rhombohedral La3Ni2 (space group R-3c)
functional: r2SCAN
main component Vzz of the EFG tensor at La: -9.26 ×10²¹ V/m²
η of the EFG at La: 0.80
absolute value of the nuclear quadrupole coupling constant of lanthanum: 46.1 MHz
highest ν_NQR(La): 9.21 MHz
main component Vzz of the EFG tensor at Ni: -4.54 ×10²¹ V/m²
η of the EFG at Ni: 0.00

monoclinic Ba3IrIn (space group P2_1/c)
functional: r2SCAN
main component Vzz of the EFG tensor at In: -11.5 ×10²¹ V/m²
η of the EFG at In: 0.66
absolute value of the nuclear quadrupole coupling constant of indium: 215 MHz
highest ν_NQR(In): 34.6 MHz

Gd5Sn3 (space group P63/mcm)
functional: r2SCAN
main component Vzz of the EFG tensor at Sn: 9.08 ×10²¹ V/m²
η of the EFG at Sn: 0.18

La3CoCu2 (space group Pnma)
functional: r2SCAN
main component Vzz of the EFG tensor at Co: 3.65 ×10²¹ V/m²
η of the EFG at Co: 0.67
absolute value of the nuclear quadrupole coupling constant of cobalt: 37.0 MHz
highest ν_NQR(Co): 7.56 MHz

orthorhombic TiPTe (space group Immm)
functional: r2SCAN
main component Vzz of the EFG tensor at Ti: 2.53 ×10²¹ V/m²
η of the EFG at Ti: 0.97
absolute value of the nuclear quadrupole coupling constant of titanium: 15.1 MHz
highest ν_NQR(Ti): 2.91 MHz
main component Vzz of the EFG tensor at P: 5.62 ×10²¹ V/m²
η of the EFG at P: 0.16

C6H10ClN3 (space group C2/c)
functional: r2SCAN+rVV10
main component Vzz of the EFG tensor at Cl: 2.11 ×10²¹ V/m²
η of the EFG at Cl: 0.22
absolute value of the nuclear quadrupole coupling constant of chlorine: 4.16 MHz
highest ν_NQR(Cl): 2.10 MHz

cubic NbCo4Ir (space group F-43m)
functional: r2SCAN
main component Vzz of the EFG tensor at Nb: 0.00 ×10²¹ V/m²
main component Vzz of the EFG tensor at Co: -4.70 ×10²¹ V/m²
η of the EFG at Co: 0.00
absolute value of the nuclear quadrupole coupling constant of cobalt: 47.7 MHz
highest ν_NQR(Co): 10.2 MHz
main component Vzz of the EFG tensor at Ir: 0.00 ×10²¹ V/m²

zircon-type praseodymium chromate(V)
functional: r2SCAN+U
main component Vzz of the EFG tensor at Cr: 6.22 ×10²¹ V/m²
η of the EFG at Cr: 0.00
absolute value of the nuclear quadrupole coupling constant of chromium: 22.6 MHz
highest ν_NQR(Cr): 11.3 MHz
main component Vzz of the EFG tensor at O: -5.13 ×10²¹ V/m²
η of the EFG at O: 0.71

tetragonal Ti2WPt (space group P4/mmm)
functional: r2SCAN
main component Vzz of the EFG tensor at Ti: 1.11 ×10²¹ V/m²
η of the EFG at Ti: 0.00
absolute value of the nuclear quadrupole coupling constant of titanium: 6.65 MHz
highest ν_NQR(Ti): 1.43 MHz
main component Vzz of the EFG tensor at W: 21.5 ×10²¹ V/m²
η of the EFG at W: 0.00

monoclinic KCuPuBr5 (space group C2/c)
functional: r2SCAN+U
main component Vzz of the EFG tensor at K: 1.96 ×10²¹ V/m²
η of the EFG at K: 0.08
absolute value of the nuclear quadrupole coupling constant of potassium: 2.85 MHz
highest ν_NQR(K): 1.43 MHz
main component Vzz of the EFG tensor at Cu: -0.56 ×10²¹ V/m²
η of the EFG at Cu: 0.72

monoclinic PdSnAs (space group P2_1/c)
functional: r2SCAN
main component Vzz of the EFG tensor at Sn: -10.7 ×10²¹ V/m²
η of the EFG at Sn: 0.98
main component Vzz of the EFG tensor at As: 13.0 ×10²¹ V/m²
η of the EFG at As: 0.19
absolute value of the nuclear quadrupole coupling constant of arsenic: 97.9 MHz
highest ν_NQR(As): 49.2 MHz

trigonal VMoGaC (space group P-3m1)
functional: r2SCAN
main component Vzz of the EFG tensor at V: 1.01 ×10²¹ V/m²
η of the EFG at V: 0.00
absolute value of the nuclear quadrupole coupling constant of vanadium: 1.27 MHz
highest ν_NQR(V): 0.271 MHz
main component Vzz of the EFG tensor at Mo: 2.48 ×10²¹ V/m²
η of the EFG at Mo: 0.00